First-principles data

Within r2SCAN meta-GGA, orthorhombic YGaAl in Pnma, no. 62 is found to have a closest Ga–Al contact distance of 2.58 Å and a closest Y–Ga contact distance of 3.04 Å. Within r2SCAN meta-GGA, cubic ordered Zr$_{0.125}$Ti$_{0.875}$N in Fm$\bar{3}$m, no. 225 is found to have a closest Ti–N contact distance of 2.09 Å and a closest Zr–N contact distance of 2.19 Å. tetragonal Rh$_{3}$Zn$_{2}$Ga in P4/mmm, no. 123 was studied in r2SCAN meta-GGA, where its closest Rh–Ga contact distance equals 2.57 Å and its closest Rh–Zn contact distance equals 2.57 Å. Within r2SCAN meta-GGA, Sr2Bi4Ti5O18 in P1 is found to have a closest Ti–O contact distance of 1.74 Å, a closest Bi–O contact distance of 2.18 Å and a closest Sr–O contact distance of 2.52 Å. orthorhombic Sc$_{6}$Ag$_{5}$Bi in Immm, no. 71 was studied in r2SCAN meta-GGA, where its closest Sc–Ag contact distance equals 2.84 Å and its closest Sc–Bi contact distance equals 3.04 Å. Sc3Pt2Zn in P-3m1 was studied in r2SCAN meta-GGA, where its closest Sc–Pt contact distance equals 2.74 Å and its closest Sc–Zn contact distance equals 2.88 Å. monoclinic SrCa$_{3}$N$_{2}$Br$_{2}$ in Pm, no. 6 was studied in r2SCAN meta-GGA, where its closest Ca–N contact distance equals 2.44 Å, its closest Sr–N contact distance equals 2.58 Å and its closest Ca–Br contact distance equals 3.06 Å. Within r2SCAN meta-GGA, Y4InC2S in P-6m2 is found to have a closest Y–C contact distance of 2.50 Å, a closest Y–S contact distance of 2.84 Å and a closest Y–In contact distance of 3.44 Å. Within r2SCAN meta-GGA, triclinic ordered Ge$_{0.1875}$Si$_{0.8125}$ in P1, no. 1 is found to have a shortest Si–Si distance of 2.35 Å and a closest Ge–Si contact distance of 2.39 Å. Within r2SCAN+rVV10, Rb2TiI2Cl4 in I4/mmm is found to have a closest Ti–Cl contact distance of 2.33 Å, a closest Ti–I contact distance of 2.78 Å and a closest Rb–Cl contact distance of 3.69 Å. orthorhombic YSc$_{2}$Ga$_{4}$ in Immm, no. 71 was studied in r2SCAN meta-GGA, where its shortest Ga–Ga distance equals 2.44 Å, its closest Sc–Ga contact distance equals 2.83 Å and its closest Y–Ga contact distance equals 3.11 Å. Within r2SCAN meta-GGA, tetragonal ordered MgIn$_{0.5}$Ga$_{0.5}$ in P4/mmm, no. 123 is found to have a closest Mg–Ga contact distance of 2.92 Å and a shortest In–In distance of 3.14 Å. Within r2SCAN meta-GGA, orthorhombic TlBeMnS$_{3}$ in Cmcm, no. 63 is found to have a closest Be–S contact distance of 2.12 Å, a closest Mn–S contact distance of 2.39 Å and a closest Tl–S contact distance of 3.10 Å. La2Ir4InGa3 in P-4m2 was studied in r2SCAN meta-GGA, where its closest Ir–Ga contact distance equals 2.49 Å, its closest Ir–In contact distance equals 2.64 Å and its closest La–Ir contact distance equals 3.27 Å. Within r2SCAN+rVV10, SrBi2S4 in Cmcm is found to have a closest Bi–S contact distance of 2.70 Å and a closest Sr–S contact distance of 2.91 Å. orthorhombic V$_{2}$O$_{5}$ in Pnma, no. 62 was studied in r2SCAN+rVV10, where its closest V–O contact distance equals 1.57 Å.